{"formula": "silver-doped ZnO with a dopant concentration of 10^15 cm⁻³, annealed at 500 °C after growth at 500 °C, an anion share of 1 and a hydrogen partial pressure of 10^−1 bar", "xc": "HSE (33% exact exchange) defect energies in mass-action equations", "remark": "hydrogen from H2 or its compound with the anion, whichever gives it the lower chemical potential", "log10 of the solubility limit in cm⁻³": 12.69, "supersaturation in energy terms [eV]": 0.362}
{"formula": "magnesium-doped CuInSe2 with a dopant concentration of 10^19 cm⁻³, grown at 850 °C with anion and copper shares of 1 and 1 respectively", "xc": "VASP (PBEsol with hybrid band edges)", "remark": "a lower limit", "log10 of the solubility limit in cm⁻³": 21.50}
{"formula": "MoTe2–MoSe2 alloy (20% MoSe2) doped with Ti to 10^18.98 cm⁻³ and grown at 760 °C at anion share 0.8", "xc": "VASP (PBEsol with hybrid band edges)", "log10 of the solubility limit in cm⁻³": 19.13, "supersaturation in energy terms [eV]": -0.0582}
{"formula": "sodium-doped MgTe with a dopant concentration of 10^16.5 cm⁻³, grown at 325 °C and anion share 1", "xc": "HSE (33% exact exchange) defect and phase energies in mass action", "log10 of the solubility limit in cm⁻³": 16.14, "supersaturation in energy terms [eV]": 0.0278}
{"formula": "ZnTe with 3% MgTe, doped with 10^18.3 cm⁻³ Ag, grown at 800 °C with anion share 0.55 and 10^0 bar of hydrogen, annealed at 450 °C", "xc": "VASP (PBEsol)", "log10 of the solubility limit in cm⁻³": 19.83, "supersaturation in energy terms [eV]": -0.535}
{"formula": "zinc-doped CuGaSe2 with a dopant concentration of 10^18.5 cm⁻³, grown at 550 °C with anion and copper shares of 1 and 1 respectively", "xc": "VASP (PBEsol with hybrid band edges)", "remark": "a lower limit", "log10 of the solubility limit in cm⁻³": 21.50}
{"formula": "MoS2, doped with 10^19 cm⁻³ Hf, grown at 900 °C with anion share 0.6", "xc": "VASP (PBEsol)", "log10 of the solubility limit in cm⁻³": 17.08, "supersaturation in energy terms [eV]": 0.527}
{"formula": "magnesium-doped GaP containing 30 mol% GaAs, with a dopant concentration of 10^18 cm⁻³, after growth in 10^−1 bar of hydrogen at 1000 °C and anion share 0.9 followed by annealing at 550 °C", "xc": "HSE (33% exact exchange) defect and phase energies in mass action", "log10 of the solubility limit in cm⁻³": 18.36, "supersaturation in energy terms [eV]": -0.176}
{"formula": "lithium-doped ZnTe with a dopant concentration of 10^20.6 cm⁻³, grown at 1000 °C and anion share 1", "xc": "HSE (33% exact exchange) defect and phase energies in mass action", "log10 of the solubility limit in cm⁻³": 20.47, "supersaturation in energy terms [eV]": 0.0204}